PBEsol+DMFT at 600 K, paramagnetic run on monoclinic Rb₃FeO₃ (C2/m, no. 12), double counting: following, kelvin: 600 finished: DMFT-calculated electronic gap of the paramagnet = 3.2 eV, largest screened local moment along one axis from paramagnetic DMFT = 4.60 Bohr magnetons, highest DMFT-calculated instantaneous local moment along the quantization axis = 4.66 Bohr magnetons
r2SCAN+rVV10 shifted to the HSE06 gap run on monoclinic BaScTe₃ (C2/m, no. 12) finished: RI (long-wavelength limit) = 3.00, ion-clamped dielectric constant = 8.97, n at 589 nm = 3.75, zero-frequency electronic birefringence Δn(0) = 0.703, optical anisotropy Δn (589 nm) = 1.225, photon energy at which the direct absorption coefficient reaches 1 μm⁻¹ = 1.75 eV
r2SCAN+rVV10 with HSE06 band edges run on orthorhombic K₃Na₂SnP₃ (Cmce, no. 64), Sn antisite on the Na site, site 8d at 0.24 0 0 finished: E_ZPL (electron capture, initial charge +2) = 1.15 eV, reorganisation energy λ for electron capture by a centre of charge +2 = 0.42 eV, mean phonon energy E_ph for capture of an electron by the +2 charge state = 24 meV, lower bound on the Huang–Rhys factor S for electron capture in charge state +2 = 17.8, classical electron capture barrier for charge state +2 = 0.32 eV, luminescence band maximum for radiative capture of an electron by the defect with charge +2 = 0.73 eV
HSE06 run on rhombohedral Y₂Sc₂In₃N₇ (R3m, no. 160), neutral missing In atom (site 1 of 3), 42-atom cell (remark: doubtful: the moment doesn't fit the electron count, so bands are partly filled on this k-mesh) finished: calculated max. energy gap near E_F = 1.844 eV, calculated HOMO-LUMO gap = 0.000 eV, total spin moment m_s of the cell = 2.5 Bohr magnetons, largest local magnetic moment (spin contribution) = 0.489 Bohr magnetons
r²SCAN run on cubic MgNbCu₂ (Fm3̄m, no. 225) (remark: doubtful) finished: C44 = 86.83 GPa
r2SCAN+rVV10 run on monoclinic Sc₅ZrSb₆ (C2/m, no. 12) finished: calculated bandgap energy = 0.0 eV
r2SCAN+rVV10 run on orthorhombic GeH₃Cl(111) surface (Cmc2₁, no. 36) finished: γ_surf = 0.1 J/m^2
r2SCAN shifted to the HSE06 gap + SOC run on orthorhombic BaAu₂SiTe₄ (I222, no. 23) finished: n_a(589 nm) = 3.95, n_b(589 nm) = 3.54, index of refraction along c at a wavelength of 589 nm = 3.34